First-principles data

| compound | symmetry | case | functional | remark | result | experiment |
|---|---|---|---|---|---|---|
| jeppeite (potassium hexatitanate) | - | - | rVV10 | - | calculated direct band gap 2.86 eV | band gap = 3.5 eV (powder) |
| Ni8Pt2Zn | C2/m | - | r²SCAN | - | average volume of nickel atoms by Bader partitioning 10.7 Å³; average volume of platinum atoms by Bader partitioning 16.2 Å³; average volume of zinc atoms by Bader partitioning 10.7 Å³ | - |
| LaZrAu2Ge2 | P-3m1 | - | PBEsol | - | lowest zone-center optical phonon frequency (negative if imaginary) -32.82 1/cm | - |
| Sr2AuSn | P4/mmm | - | r²SCAN | - | spectral reflectance R(λ) at 450 nm 46 %; spectral reflectance R(λ) at 550 nm 52 %; spectral reflectance R(λ) at 633 nm 56 %; spectral reflectance R(λ) at 650 nm 58 % | - |
| Ni3GeSe5 | P2/m | - | HSE06 | - | calculated energy gap 0.1 eV | - |
| Ba3Er2Cu2PtO10 | C2/m | - | r²SCAN+U | - | V_zz at the Cu nucleus -8.67 ×10²¹ V/m²; asymmetry parameter of the electric field gradient at Cu 0.23; magnitude of e²qQ/h at the Cu site 46.1 MHz; highest NQR transition frequency for Cu 23.3 MHz | - |
| ordered CaHf0.5Ti0.5O3 | I4/m | external pressure of 3 GPa | HSE06 | - | volume 12 Å3/atom | - |
| Cs2PBr5 | I4mm | - | r²SCAN+rVV10 | - | enthalpy of formation -1.2 eV atom⁻¹ | - |
| Lu3B5O12 | Pmna | B vacancy defect, Wyckoff position 8i (0.2, 0.47, 0.85), at the chemical potential limit that most favours the defect | r²SCAN with HSE06 band edges | further charges may be stable | E_f(q = -3, E_F = E_VBM) 11.43 eV | - |
| InRhF6 | C2/m | - | r²SCAN+rVV10 | - | V_zz at the In nucleus 8.89 ×10²¹ V/m²; asymmetry parameter of the electric field gradient at In 0.79; magnitude of e²qQ/h at the In site 166 MHz; highest NQR transition frequency for In 26.2 MHz; V_zz at the Rh nucleus 4.74 ×10²¹ V/m²; asymmetry parameter of the electric field gradient at Rh 0.22 | - |
| Sc2CuAl3 | P6_3/mmc | - | r²SCAN | - | elastic stiffness constant C11 206 GPa; elastic stiffness constant C12 53.5 GPa; elastic stiffness constant C13 42.2 GPa; elastic stiffness constant C33 214 GPa; elastic stiffness constant C44 69.1 GPa | - |
| Y5ZrCu4 | P4/mmm | - | r²SCAN | - | per-atom electron population of the occupied Y(4d) states 2.2; occupied Y 4d band center relative to the Fermi level -1.79 eV; per-atom electron population of the occupied Zr(4d) states 3.0; occupied Zr 4d band center relative to the Fermi level -0.87 eV; per-atom electron population of the occupied Cu(3d) states 9.7; occupied Cu 3d band center relative to the Fermi level -3.18 eV | - |